[the RPA on formation and cohesion (on r²SCAN's orbitals)] LaCuAl [P6̄2m, #189]: RPA-calculated E_form = -0.38 eV atom⁻¹
[the RPA on formation and cohesion (on r²SCAN's orbitals)] Ca₂LaPt₂ [P2₁/m, #11]: RPA-calculated E_form = -0.842 eV atom⁻¹
[the RPA on formation and cohesion (on r²SCAN's orbitals)] beta-ZnMoO₄: RPA-calculated E_form = -1.89 eV atom⁻¹, RPA cohesive energy = 4.77 eV atom⁻¹ [experiment: ZnMoO4 (P-1): formation enthalpy -1139.7 kJ/mol]
[the RPA on formation and cohesion (on r²SCAN's orbitals)] Na₂O [Fm3̄m, #225]: RPA-calculated E_form = -1.43 eV atom⁻¹, RPA cohesive energy = 2.92 eV atom⁻¹ [experiment: formation enthalpy -1.431 eV/atom (298.15 K), cohesive energy 881 kJ/mol (atomization energy of the solid)]
[the RPA on formation and cohesion (on r²SCAN's orbitals)] Mg₂Au₃Ga [P3̄m1, #164]: RPA-calculated E_form = -0.43 eV atom⁻¹, RPA cohesive energy = 2.99 eV atom⁻¹